Calculated properties

LaMgAgAl (F-43m, cubic) by r2SCAN meta-GGA -> density of states at the Fermi energy 0.40 per eV per atom
SnO2Se2Cl8 (C2/c) by r2SCAN+rVV10 -> hole effective mass along a direction 4° from [10−1] 2.6 m_0, hole effective mass along the b axis 7.7 m_0, hole effective mass at 24 degrees from the direction perpendicular to the bc plane 8.3 m_0
La4N2Se3 (C2/c, monoclinic), Mg_La, Wyckoff site 8f, x = 0.16, y = 0.42, z = 0.57 by HSE06 hybrid DFT -> (3+/2+) CTL above the VBM 0.75 eV, (3+/2+) CTL below the CBM 1.64 eV
C15H16N2O5 (P21, monoclinic) by r2SCAN+rVV10 -> density of states effective mass for electrons 21 m_0, effective density of states in the conduction band at 300 K 2.5e+21 per cm³, energy offset of the second conduction band from the first 0.00 eV, hole eff. mass 4.6 m_0, valence-band density-of-states effective mass 3.5 m_0, valence band effective density of states N_v at 300 K 1.6e+20 per cm³
Co5Ni4Pt4 (I4/m, tetragonal) by r2SCAN meta-GGA -> elastic stiffness constant C11 308 GPa, elastic stiffness constant C12 187 GPa, elastic stiffness constant C13 183 GPa, elastic stiffness constant C33 316 GPa, elastic stiffness constant C44 134 GPa, elastic stiffness constant C66 118 GPa
(110)-oriented PrMnB4 surface (Pbam, orthorhombic), PrB termination above B by r2SCAN meta-GGA (remark: 4f moments left out) -> sphere-integrated magnetic moment of the topmost manganese atoms 2.40 μ_B
ZnSe2O5 (Pbcn, orthorhombic) by r2SCAN meta-GGA -> vib. free energy (50 K) 63 meV/atom, vib. free energy (100 K) 61 meV/atom, vib. free energy (200 K) 50 meV/atom, vib. free energy (298 K) 30 meV/atom, vib. free energy (600 K) -66 meV/atom, vib. free energy (1000 K) -249 meV/atom
MnCrO3 (Cc, monoclinic) by r2SCAN+U -> formation enthalpy -2.2 eV/atom
Ca2VN3 (C2/c), at 300 K by r2SCAN meta-GGA -> frequency at 50% cumulative lattice thermal conductivity for 100 nm grains 95 1/cm, frequency at 90% cumulative lattice thermal conductivity for 100 nm grains 327 1/cm
Ag2Au4Zn (Cmmm) by r2SCAN meta-GGA -> interband part of Im ε(ω) at a photon energy of 3 eV 5.5, interband part of Im ε(ω) at a photon energy of 5 eV 4.2
film of F-43m CuCl (110) on Fd-3m Si (110), fit 2 by r2SCAN+rVV10 -> interface separation work (W_sep) 1.55 J m-2, shortest cross-interface distance d_min 2.13 angstrom
CaPrCrO4 (Cmc21, orthorhombic) by HSE06, on the structure from r2SCAN+U -> optical dielectric constant 4.34